{"compound": "Ga0.25In0.75Se", "space_group": "R3m, rhombohedral", "system": "disordered solid solution", "method": "r2SCAN+rVV10", "mixing energy [meV/atom]": 9.4, "interaction parameter [eV per shared site]": 0.101, "density [g/cm³]": 5.37, "volume above Vegard's law [%]": 0.3}
{"compound": "monoclinic Ta2Se9", "space_group": "C2/c, monoclinic", "method": "r2SCAN+rVV10", "hole mass (at 14° from the normal to the bc plane) [m_e]": 1.3, "hole mass (at 14° from c) [m_e]": 5.6, "hole mass (along b) [m_e]": 6.9}